Simulation summary

Ti<sub>4</sub>AsN<sub>2</sub> (space group Cmcm, No. 63) by r²SCAN => mean Bader charge (Ti) 1.39 e, mean Bader charge (As) -1.73 e, mean Bader charge (N) -1.91 e
Y4BiAs3 (space group P63/mmc) by r2SCAN+rVV10 => mean Bader charge (Y) 1.78 e, mean Bader charge (Bi) -1.53 e, mean Bader charge (As) -1.86 e
Au<sub>5</sub>AgMg<sub>4</sub> (space group P4/mmm, No. 123) by r²SCAN => mean Bader charge (Mg) 1.62 e, mean Bader charge (Ag) 0.16 e, mean Bader charge (Au) -1.33 e
Pt<sub>6</sub>NiCo (space group P4/mmm, No. 123) by r²SCAN => mean Bader charge (Co) 0.79 e, mean Bader charge (Ni) 0.53 e, mean Bader charge (Pt) -0.22 e
C<sub>16</sub>H<sub>13</sub>BrFN<sub>3</sub>O<sub>2</sub>S (space group P-1, No. 2) by r2SCAN+rVV10 => mean Bader charge (C) 0.14 e, mean Bader charge (H) 0.09 e, mean Bader charge (O) -1.38 e, mean Bader charge (N) -1.01 e, mean Bader charge (S) 3.10 e, mean Bader charge (Br) -0.11 e
Nd2WC2 (space group P42/mnm) by r²SCAN => mean Bader charge (Nd) 1.32 e, mean Bader charge (W) 0.88 e, mean Bader charge (C) -1.77 e
Ga<sub>2</sub>Co<sub>6</sub>Hf<sub>3</sub> (space group Im-3m, No. 229) by r²SCAN => mean Bader charge (Hf) 1.31 e, mean Bader charge (Co) -0.54 e, mean Bader charge (Ga) -0.34 e
Sr3CaBr6Cl2 (space group C2/m) by r2SCAN+rVV10 => mean Bader charge (Sr) 1.61 e, mean Bader charge (Ca) 1.57 e, mean Bader charge (Br) -0.79 e, mean Bader charge (Cl) -0.83 e